Simulation summary

Crystal  Space group  System  Theory  Remark  Result  experimental value
Li1 Se2 Y1  R-3m, no. 166  -  r²SCAN  -  energy separation ΔE to the next valence band 0.04 eV  -
Bi3 Mn1 S8 Tl4  R-3m, no. 166  -  r2SCAN+rVV10  -  NN Mn–S separation 2.63 Å; NN Bi–S separation 2.81 Å; NN Tl–S separation 3.06 Å  -
Y2BiF11  Ibam  -  r²SCAN  -  atomic volume 15.5 A^3/atom  -
Co1 O8 Rb1 Ru2  C2/m, no. 12  -  r²SCAN  -  magnetic transition temperature from mean-field theory (MFT) 821 K; Curie–Weiss θ 814 K  -
Al5 Cu3  Pmm2, no. 25  -  GGA-PBEsol  -  EPC constant λ 0.370; electronic mean free path at room temperature 13.51 nm  -
Co2AlSi2  P-3m1  (0001) surface  r²SCAN  on (0001), next to Co and Si  ΔE‡_diss from H2(g) (r²SCAN) 0.85 eV; r2SCAN dissociative adsorption energy of H2 (adjacent fragments) -0.46 eV; energy of the H2 dissociation transition state with the r2SCAN functional 0.85 eV  -
amorphous Si3N4  -  Sn on Si's site, mean over sites  r²SCAN  the same calculation in HSE06 failed its lab check in oxides; a learned potential made the glass  charge-state transition level (0/+) referenced to the VBM -0.12 eV; charge-state transition level (-/0) referenced to the VBM 2.03 eV; charge-state transition level (2-/-) referenced to the VBM 1.81 eV; charge-state transition level (2-/0) referenced to the VBM 1.92 eV  -
zinc-blende mercury telluride  -  -  HSE06+D3  -  E_form -0.20 eV atom⁻¹  formation enthalpy = -33.89 kJ/mol
Bi1 S1 Sb1  P-3m1, no. 164  -  r2SCAN+rVV10  -  E_form -0.22 eV atom⁻¹  -
Ag1 Cu4 Nd1  F-43m, no. 216  (100) face  r²SCAN  -  surface energy γ 1.40 J m-2  -
Ag1 Sn1 Zr1  P-62m, no. 189  -  GGA-PBEsol  without LO-TO splitting  highest Γ-point phonon frequency 181 cm-1  -
As1 S2 Se1 Tl3  Cm, no. 8  -  DFT-LDA  -  calculated bandgap 0.91 eV  -